| crystal | space group | theory | result |
|---|---|---|---|
| Cu4MnTe4 | No. 121 | PBEsol | density of states within about 0.2 eV of the Fermi level 0.399 states/eV per atom; spin polarisation near the Fermi level 42.91 %; shear modulus (Hill average) 21.72 GPa; Young's modulus (Hill average) 58.38 GPa; elastic constant C11 78.70 GPa; elastic constant C12 52.13 GPa |
| indium(III) telluride | No. 9 | r²SCAN+rVV10 shifted to the HSE06 gap | calculated onset above band gap 0.21 eV; onset of direct absorption at 10 per μm 2.12 eV; direct absorption at 589 nm 9.1 per μm; efficiency of an ideal solar cell 0.5 μm thick by direct absorption 27.5 % |